With r2SCAN, we obtain for tetragonal AlAu₅Zn₄ (space group P4/mmm, tetragonal) a calculated band gap of 0.00 eV. With r2SCAN, we obtain for the (110) orthorhombic CePt surface (space group Cmcm, orthorhombic) (outermost layer Ce, subsurface Pt) an outer atoms move out from slab middle (Ce) of -0.13 Å. With PBEsol, we obtain for orthorhombic AlGdPd (space group Pnma, orthorhombic) a lowest optical phonon at the zone centre (negative if imaginary) of 59.48 cm⁻¹. Calculations on rhombohedral HfNb₂Zn₆ (space group R-3m, rhombohedral) with r2SCAN yield a permittivity at 633 nm (ε1) of 3.5 and a permittivity at 633 nm (ε2) of 22. Calculations on V2Se3S (space group P-6m2) with r²SCAN+rVV10 yield a mean Bader charge (V) of 1.40 e, a mean Bader charge (Se) of -0.67 e and a mean Bader charge (S) of -0.79 e. With r²SCAN+rVV10, we obtain for triclinic C₁₅H₉BrCl₂O (space group P-1, triclinic) an electrons per atom (filled shells, C 2p) of 2.7, a band centre from the valence band top (filled shells, C 2p) of -4.81 eV, an electrons per atom (filled shells, H 1s) of 0.7, a band centre from the valence band top (filled shells, H 1s) of -5.76 eV, an electrons per atom (filled shells, O 2p) of 4.6 and a band centre from the valence band top (filled shells, O 2p) of -2.94 eV. With r2SCAN, we obtain for orthorhombic NbZn₅ (space group Cmmm, orthorhombic) a unscreened plasma energy of free electrons of 4.67 eV, a least unscreened plasma energy over polarisations of 4.03 eV, a lowest plasmon of 14.30 eV, a sunlight absorbed by an opaque piece of 48 %, a daylight through a 10 nm film of 23 % and a width of hyperbolic range of 0.00 eV. Calculations on trigonal Bi₄Se₇Si (space group P-3m1, trigonal) with r²SCAN+rVV10 yield a field gradient Vzz (Si) of 0.152 ×10²¹ V/m² and a field gradient's asymmetry (Si) of 0.00. With r²SCAN+rVV10, we obtain for hexagonal C (0001) grown on Ir₄Si₅ (10-1) a work of separation of 0.416 J/m², a shortest distance across of 3.00 Å and a contact potential of -0.502 eV. With r2SCAN, we obtain for tetragonal Pd₉SnTi₂ (space group P4/mmm, tetragonal) a mean Bader charge (Ti) of 1.59 e, a mean Bader charge (Pd) of -0.45 e and a mean Bader charge (Sn) of 0.83 e. With r²SCAN+U, we obtain for Sr2NiPuO6 (space group P21/c) an electrons per atom (filled shells, Ni 3d) of 8.2, a band centre from the valence band top (filled shells, Ni 3d) of -3.15 eV, an electrons per atom (filled shells, Pu 6d) of 1.7, a band centre from the valence band top (filled shells, Pu 6d) of -3.89 eV, an electrons per atom (filled shells, Pu 5f) of 4.7 and a band centre from the valence band top (filled shells, Pu 5f) of -2.25 eV. With LDA, we obtain for ZrCl4 (space group I-42m) a lowest optical phonon at the zone centre (negative if imaginary) of 73.27 cm⁻¹. With PBEsol, we obtain for 1T-vanadium dichloride a spin moment of V of 2.15 μB. With r2SCAN, we obtain for orthorhombic Cu₂SnZr₂ (space group Cmmm, orthorhombic) a calculated band gap of 0.00 eV. With r2SCAN, we obtain for orthorhombic Ba₄Cu₅LiO₁₄Y₂ (space group Fmm2, orthorhombic) a calculated band gap of 0.00 eV. With r²SCAN+rVV10 shifted to the HSE06 gap, we obtain for KLiAg2I4 (space group I222) a calculated onset above band gap of 1.13 eV, an onset of direct absorption at 10 per μm of 3.91 eV, a direct absorption at 589 nm of 0.00 per μm and an efficiency of an ideal solar cell 0.5 μm thick by direct absorption of 0.9 %.